DFT results

LaNi₂Ga in P6₃/mmc, no. 194; PET-OMat-S (machine-learned potential); unit cell volume (8 atoms): 146.8 Å³
MgHgZn2S4 in I-42m; DFT (PBEsol); volume of the unit cell (16 atoms): 342.5 Å³; volume per atom: 21.40 Å³
AgInS₂ (silver indium sulfide) in R3̄m, no. 166; PBE+D3(BJ); cell volume V (hexagonal axes): 235.7 Å³; number of atoms in the cell: 12; volume per atom: 19.64 Å³
CoAl3 in P63/mmc; BEEF-vdW; cell volume: 112.7 Å³; number of formula units Z: 2
BaHfN2 in P4/nmm; DFT (r2SCAN); unit cell volume: 143.3 Å³; number of atoms in the cell: 8
K₂AlO₂F in P3̄m1, no. 164; BEEF-vdW; conventional cell volume: 80.77 Å³; number of formula units Z: 1; volume per atom: 13.46 Å³
Ga3Al2N5 in R3m; DFT (LDA); unit-cell volume (hexagonal axes): 324.2 Å³; number of formula units Z: 3
Zr₂CoZn in Amm2, no. 38; DFT (r2SCAN); cell volume: 141.4 Å³; number of formula units Z: 2; volume per atom: 17.68 Å³
FeNi₅ in P2/m, no. 10; EAM (force field); unit cell volume: 66.12 Å³; number of atoms in the cell: 6
NiCu2ZnGa in I4mm; DFT (r2SCAN); volume of the unit cell: 120.6 Å³; number of atoms in the cell: 10
Fe₄Co₆Ni₅Pd in P1, no. 1; EAM (force field); unit-cell volume (16 atoms): 182.9 Å³
Sc₃Ir₂ in I4/mmm, no. 139; DFT (r2SCAN); cell volume: 189.6 Å³; number of atoms in the cell: 10
NaCl-type lutetium monotelluride; DFT (r2SCAN); volume of the conventional unit cell: 218.1 Å³; number of formula units Z: 4; volume per atom: 27.26 Å³
TiTaO₄ in P4̄2₁m, no. 113; r2SCAN+U; cell volume V: 136.9 Å³; number of atoms in the cell: 12
C₄H₁₀F₄GeS₂ in P2₁/c, no. 14; SevenNet-0+D3(BJ) (machine-learned potential); unit cell volume: 847.7 Å³; number of formula units Z: 4; volume per atom: 10.09 Å³
PbF4 in I41/a; r2SCAN+rVV10; unit-cell volume (20 atoms): 254.8 Å³
La₂MnFeSi₂ in P4̄m2, no. 115; DFT (PBEsol); unit cell volume (6 atoms): 116.6 Å³
Mg₂FePtO₆ in R3̄, no. 148; DFT (PBEsol) (remark: doubtful); volume of the unit cell (hexagonal axes, 30 atoms): 296.1 Å³
Sc₄CSe₃ in I4/mmm, no. 139; BEEF-vdW; cell volume (Z = 2): 307.2 Å³
Hf₅NbN₆ in C2/m, no. 12; MACE-MPA-0 (machine-learned potential); unit cell volume: 277.6 Å³; number of atoms in the cell: 24
Sn4Se5S3 in Pm; PET-MAD-S 1.6+D3(BJ) (machine-learned potential); cell volume: 299.7 Å³; number of atoms in the cell: 12
Rh₄GaAl₃ in P4/mmm, no. 123; DFT (r2SCAN); unit cell volume: 106.2 Å³; number of formula units Z: 1
Sr4OSe3 in Pmmm; DFT (r2SCAN); unit cell volume: 220.5 Å³; number of atoms in the cell: 8; volume per atom: 27.56 Å³
SnGeSeTe in Cm, no. 8; DFT (PBEsol); unit cell volume: 210.9 Å³; number of formula units Z: 2
Ba₂WS₅ in C2/m, no. 12; DFT (r2SCAN); unit cell volume (Z = 4): 896.3 Å³
MgBeSnPbAs₄ in I4̄, no. 82; DFT (r2SCAN); cell volume: 407.6 Å³; number of formula units Z: 2
NaTi₂O₄ in Pnma, no. 62; DFT (r2SCAN); unit cell volume: 293.0 Å³; number of formula units Z: 4
GaIrTeO₆ in P4₂nm, no. 102; hybrid DFT (HSE06); unit cell volume (18 atoms): 192.2 Å³
Rb2Au6SiGe in R3m; SG4; unit cell volume (hexagonal axes, 30 atoms): 695.6 Å³
Cu₄SnO₄ in P1, no. 1; r2SCAN+rVV10; unit cell volume (72 atoms): 899.3 Å³
Zr₈Zn₃CdO₂ in P1, no. 1; HSE12s; unit-cell volume (14 atoms): 253.5 Å³
CdZnCl₄ in Fd3̄m, no. 227; r2SCAN+rVV10; unit-cell volume (48 atoms): 1314 Å³